| compound | symmetry | case | method | remark | result |
|---|---|---|---|---|---|
| hexagonal Li2B10H10 | P6_422 | at 300 K | r2SCAN meta-GGA | - | isochoric heat capacity Cv 1.72 MJ/(m³ K) |
| NiAl2O4 | Cm | - | r²SCAN+U | - | C44 107 GPa; C55 91.0 GPa; C66 116 GPa; C15 32.2 GPa; C25 -22.5 GPa; C35 -14.7 GPa |
| tetragonal Ti3TaIn2 | P4/mmm | at 2.5 GPa | r2SCAN meta-GGA | - | lowest optical-branch frequency at the BZ center (negative for an imaginary mode) 98.36 1/cm |
| orthorhombic MgTiZnGa | Pmmm | - | HSE06 hybrid DFT | - | lowest optical-branch frequency at the BZ center (negative for an imaginary mode) 134.5 1/cm |
| hexagonal Ba4Ir2CuZn | P-6m2 | - | r²SCAN+rVV10 | - | electronic density of states N(E_F) with SO coupling 0.69 per eV per atom |
| tetragonal MgBeSe2 | I-42d | - | r2SCAN meta-GGA | - | E_hull 44 meV atom⁻¹; atomisation energy per atom 3.80 eV per atom; density 3.72 g/cm³ |
| monoclinic RbNiPuSe3 | P2_1/m | - | r²SCAN+rVV10 | - | DOS at E_F 0.64 per eV per atom |
| cubic Rb2B12H12 | Fm-3 | - | r2SCAN meta-GGA | - | E_hull 0.0 meV atom⁻¹; atomisation energy per atom 4.41 eV per atom; density 1.63 g/cm³ |
| monoclinic VSe4 | C2/c | - | r²SCAN+rVV10 | - | average on-site force constant of V 226 N/m; average on-site force constant of Se 138 N/m |
| orthorhombic Rb2NiWS4 | Fddd | - | r²SCAN+rVV10 | - | E_form -1.05 eV per atom |
| KFe3(CO3)4 | C2 | - | r²SCAN+U | - | net magnetization 0.00 μB/atom |
| TaNbMo2B4 | Amm2 | - | r2SCAN meta-GGA | - | electric field gradient V_zz at Ta 2.81 ×10²¹ V/m²; electric field gradient asymmetry η at the tantalum nucleus 0.93; magnitude of e²qQ/h at the Ta site 215 MHz; Ta NQR frequency ν_NQR (highest line) 41.8 MHz; electric field gradient V_zz at Nb 0.81 ×10²¹ V/m²; electric field gradient asymmetry η at the niobium nucleus 0.04 |
| tetragonal ScRhAl5 | P4/mmm | interstitial Si | r2SCAN meta-GGA | with one Al atom pushed out of its site | excess volume of the cell with one added Si atom over the pristine cell 2.6 Å^3 |
| monoclinic C10H14N8O4S2 | P2_1/c | - | r²SCAN+rVV10 shifted to the HSE06 gap | - | refractive index in the long-wavelength limit 1.73; high-frequency dielectric constant 2.99; refractive index n (λ = 589 nm) 1.76; birefringence in the long-wavelength limit 0.052; birefringence (λ = 589 nm) 0.054; Abbe number 38 |
| monoclinic Li2MgTc2O6 | P2_1 | - | r2SCAN meta-GGA | - | net magnetization 0.00 μB/atom |
| tetragonal Al7PSb6 | I-4m2 | +0.5% uniaxial strain along [100] | N12 | - | volume 27.2 Å^3/atom |
| tetragonal SrIr2SnSb | P4/nmm | - | r2SCAN meta-GGA | - | volume 21.9 Å^3/atom |
| orthorhombic MgV3O7(110) surface | Pnma | top layer O, then V and 2 O | r²SCAN+U | - | atom-projected moment m of the V atoms closest to the surface 1.22 μB |
| I4/mmm La2O2Te(101) on F-43m AlAs(110) | - | - | r²SCAN+rVV10 with HSE06 band edges | - | VBO (La2O2Te relative to AlAs) 1.60 eV; CBO (La2O2Te relative to AlAs) 2.24 eV |
| hexagonal Sb2Te | P-3m1 | -1.6% uniaxial strain along [1-100] | rVV10 | - | volume 33.5 Å^3/atom |
| orthorhombic YTa2CrC4 | Cmcm | - | r2SCAN meta-GGA | - | T_N 251 K; mean-field transition temperature T_MF 359 K; Weiss temperature 92 K; bandwidth of spin-wave excitations 389 meV; slowest spin-wave velocity v_sw 45 km/s |
| hexagonal Ce2Mn3Cu9As7 | P-6 | - | PBEsol+DMFT at 600 K with a fixed double counting and no 4f levels on trivalent Ce | - | magnetic-ion PDOS normalized to the total DOS at the poorer DMFT gap edge (0 when the gap is absent or determined by a wide band) 0.00 %; average long-lived magnetic moment of the Mn atoms from DMFT 3.81 μB |
| tetragonal TiV2N | P4/nmm | - | r2SCAN meta-GGA | - | elastic stiffness c33 374.3 GPa; elastic stiffness c44 48.72 GPa; ν_H 0.343; polycrystalline longitudinal elastic wave velocity v_l 7.538 km/s; transverse elastic wave velocity in the polycrystal 3.684 km/s; θ_D^el 544.0 K |
| Cs2CuAs | Cmcm | - | r²SCAN+rVV10 | - | hole effective mass along [100] 1.0 m_e; c-axis hole effective mass 1.5 m_e; hole effective mass along the b axis 6.3 m_e |